Calculated properties

- Fr3VOF5 (space group I4mm): r2SCAN+U mn* parallel to the (001) plane 6.0 mₑ, c-axis electron effective mass 5.4 mₑ
- Ir(111) on Sr-ended SrMoO3(001) (cubic perovskite structure): r2SCAN+rVV10 interfacial distance 2.93 Å
- Ba4SrAu5 (space group P4/mmm): r2SCAN density of electronic states at εF 0.78 per eV per atom
- Zr3Os3SiP2 (space group P-62m), (10-11) surface: PBEsol surface energy σ 2.42 J/m²
- amorphous Hf0.89Al0.11O1.75N0.13: r2SCAN+rVV10 (remark: a learned potential made the glass) density 9.11 g/cm3
- MnCoP (space group Pnma), dilute Si impurity: r2SCAN (remark: it replaces P) dissolution energy at saturation 0.04 eV, solute misfit volume 1.9 Å³ per solute atom
- Sr2CuF6 (space group Cmce), at a temperature of 300 K: r2SCAN a-axis phonon thermal conductivity κph 2.4 W/m-K, lattice thermal conductivity along the b axis 2.6 W/m-K, c-axis lattice thermal conductivity 2.5 W/m-K
- Hf2PdCu3Al2 (space group P3m1): r2SCAN reflectance at a wavelength of 450 nm 47 %, reflectance at a wavelength of 550 nm 47 %, reflectance at a wavelength of 633 nm 48 %, reflectance at a wavelength of 650 nm 48 %
- MgHfPd (001) surface (space group P4/nmm): r2SCAN vacuum work function 2.87 eV
- Zr3NiRu2 (space group P4/mmm): r2SCAN density of electronic states at εF 0.38 per eV per atom
- NdCo2B2 (space group P21/c): r2SCAN density 7.56 g/cm3
- ScZrInGa (110) surface (space group P4mm), 8.7 Å thick film: r2SCAN average nearest-neighbor distance ⟨dNN⟩ 2.946 Å, film thickness (nucleus to nucleus) 6.763 Å, minimum nearest-neighbour distance 2.857 Å
- Ag6Zn6Bi (space group Immm): r2SCAN V/N 16.8 Å3/atom
- Ag2SnTe2S (space group Cmc21): r2SCAN+SOC (remark: The undoped crystal's own electrons and holes change the coefficient by 10 μV/K or more up to 10¹⁹ per cm³ at 300 K, up to 10²⁰ at 600 K and up to 10²⁰ at 900 K, and the second set's often at heavier doping and lower temperature too. Those values, of which some even have their sign reversed, hang on the gap, and on giving electrons and holes the same relaxation time. r2SCAN usually makes a gap too narrow. HSE06 gives these bands a gap of 0.52 eV) σ/τ at zero doping and T = 300 K 0.12 ×10¹⁸ per Ω m s, σ/τ at zero doping and T = 600 K 0.91 ×10¹⁸ per Ω m s, σ/τ at zero doping and T = 900 K 2.0 ×10¹⁸ per Ω m s
- Nb6Cd3Ag (space group Amm2): r2SCAN enthalpy of formation 0.09 eV atom⁻¹
- Nb3O5 (space group Cc): HSE06 max abs(m) in Nb atomic spheres 0.29 Bohr magnetons
- C11H23FeN2SSi2 (space group P-1): r2SCAN+rVV10 Fe-site Vzz -7.06 ×10²¹ V/m², electric field gradient asymmetry η at the iron nucleus 0.48, S-site Vzz -2.01 ×10²¹ V/m², electric field gradient asymmetry η at the sulfur nucleus 0.48, magnitude of the S quadrupole coupling constant 3.37 MHz, maximum sulfur nuclear quadrupole resonance (NQR) frequency 1.75 MHz
- CrPd15Sn4 (space group P4/mmm): r2SCAN density of electronic states at εF 0.44 per eV per atom
- Zn7S6Te (space group P1): TASK theoretical largest energy gap near the Fermi level 2.584 eV, theoretical HOMO-LUMO gap 2.584 eV
- Cr4SnSe8 (space group R-3m), at 300 K: r2SCAN phonon frequency below which 50% of the heat is carried for a grain size of 100 nm 47 cm⁻¹, phonon frequency below which 90% of the heat is carried for a grain size of 100 nm 95 cm⁻¹
- La4SbTeS2 (space group Imma): r2SCAN+rVV10 DOS(EF) (with SOC) 0.48 per eV per atom
- Ca2Mg3Pt2Sn (space group Cm): r2SCAN bulk modulus K 59 GPa
- PtCuAl4 (space group P4/mmm): r2SCAN current spin polarisation (positive for majority spin) 0.00 %, smallest principal plasma frequency 6.87 eV, ħω_p (largest principal component) 7.71 eV, ρλ product 9.5 10⁻¹⁶ Ω m², resistivity–mean free path product along the most favorable axis 8.8 10⁻¹⁶ Ω m², ρλ along the worst axis 11.4 10⁻¹⁶ Ω m²
- AuGaSe2 (space group P42/m): SCAN0 theoretical bandgap 4.25 eV